Computed values

HfK2Br6 [No. 225] was studied in r²SCAN+rVV10, where its M_tot per f.u. equals 0.00 Bohr magnetons.